Computed values

AgZnMn4Se8 (F-43m) by DFT-r2SCAN -> mean phonon frequency (Ag) 95 cm-1, mean phonon frequency (Zn) 131 cm-1, mean phonon frequency (Mn) 179 cm-1, mean phonon frequency (Se) 132 cm-1
TaW7 (Im-3m) by DFT-r2SCAN -> mean phonon frequency (Ta) 171 cm-1, mean phonon frequency (W) 164 cm-1
spinel Co3Se4 (Fd-3m) by DFT-r2SCAN -> mean phonon frequency (Co) 221 cm-1, mean phonon frequency (Se) 178 cm-1
Sr2NbWN5 (Cmc21) by DFT-r2SCAN -> mean phonon frequency (Sr) 137 cm-1, mean phonon frequency (Nb) 226 cm-1, mean phonon frequency (W) 193 cm-1, mean phonon frequency (N) 500 cm-1
tilasite (CaMg(AsO4)F) by DFT-r2SCAN -> mean phonon frequency (Ca) 195 cm-1, mean phonon frequency (Mg) 344 cm-1, mean phonon frequency (As) 336 cm-1, mean phonon frequency (O) 460 cm-1, mean phonon frequency (F) 331 cm-1
Bi8Se7 (P-3m1) by r2SCAN+rVV10 -> mean phonon frequency 93 cm-1, Debye temperature of the mean phonon frequency 179 K, widest phonon gap 0 cm-1, zero point energy 17.3 meV/atom, isochoric specific heat at 298 K 0.165 J/(g K)
Zr6Ni16Ge7 (Fm-3m) by DFT-r2SCAN -> mean phonon frequency (Zr) 163 cm-1, mean phonon frequency (Ni) 190 cm-1, mean phonon frequency (Ge) 198 cm-1
K3TaF8 (P63mc) by DFT-r2SCAN -> mean phonon frequency (K) 131 cm-1, mean phonon frequency (Ta) 190 cm-1, mean phonon frequency (F) 299 cm-1
Ca6Sn2Ge (P-62m) by DFT-r2SCAN -> mean phonon frequency 130 cm-1, Debye temperature of the mean phonon frequency 249 K, widest phonon gap 7 cm-1, zero point energy 24.2 meV/atom, isochoric specific heat at 298 K 0.393 J/(g K)
HoAsS (Pnma) by DFT-r2SCAN -> mean phonon frequency 171 cm-1, Debye temperature of the mean phonon frequency 329 K, widest phonon gap 0 cm-1, zero point energy 31.9 meV/atom, isochoric specific heat at 298 K 0.258 J/(g K)
SrCaZnP2 (Cmc21) by DFT-r2SCAN -> mean phonon frequency (Sr) 111 cm-1, mean phonon frequency (Ca) 196 cm-1, mean phonon frequency (Zn) 134 cm-1, mean phonon frequency (P) 239 cm-1
FeCl3 (P312) by r2SCAN+U+rVV10 -> mean phonon frequency (Fe) 187 cm-1, mean phonon frequency (Cl) 187 cm-1
Sr2InF7 (P21/c) by DFT-r2SCAN -> mean phonon frequency (Sr) 142 cm-1, mean phonon frequency (In) 184 cm-1, mean phonon frequency (F) 276 cm-1
Sr4Sb6O19 (I23) by DFT-r2SCAN -> mean phonon frequency (Sr) 121 cm-1, mean phonon frequency (Sb) 245 cm-1, mean phonon frequency (O) 459 cm-1
SrCa3Cu2O6 (Cm) by DFT-r2SCAN -> mean phonon frequency (Sr) 164 cm-1, mean phonon frequency (Ca) 217 cm-1, mean phonon frequency (Cu) 231 cm-1, mean phonon frequency (O) 369 cm-1
NaB(OH)4 (P21/c) by r2SCAN+rVV10 -> mean phonon frequency (Na) 207 cm-1, mean phonon frequency (H) 1719 cm-1, mean phonon frequency (B) 856 cm-1, mean phonon frequency (O) 485 cm-1